Simulation summary

orthorhombic CdC₂H₃PO₃·H₂O [Pmn2₁]; r2SCAN+rVV10 shifted to the HSE06 gap; static index of refraction (electronic only): 1.69; optical dielectric constant: 2.84; real part of the complex refractive index at 589 nm: 1.71; birefringence Δn at long wavelengths: 0.125; birefringence (λ = 589 nm): 0.137; Abbe coefficient: 43
cubic CsUS₃ [Pm3̄m]; r2SCAN+rVV10 shifted to the HSE06 gap; static index of refraction (electronic only): 2.84; optical dielectric constant: 8.06; real part of the complex refractive index at 589 nm: 2.78; E_onset (direct absorption, α = 1/μm): 1.54 eV; calculated absorption onset relative to the band gap: 0.00 eV; E_onset (direct absorption, α = 10/μm): 1.67 eV